Calculated properties

compound; symmetry; case; method; remark; transport effective mass along the a axis at 300 K [m₀]; conductivity effective mass m*σ along c (T = 300 K) [m₀]
Sb₂Se₂Te; R3m, rhombohedral; holes in the valence band; PBEsol on HSE06 bands + spin-orbit coupling; "The mobility isn't shown to be converged with the carriers' mesh of wavevectors; Its two meshes differ by a factor of 1.5 or more, so the mobility and what follows from it may be far off; The power factor isn't converged with the carriers' mesh of wavevectors"; 0.20; 0.31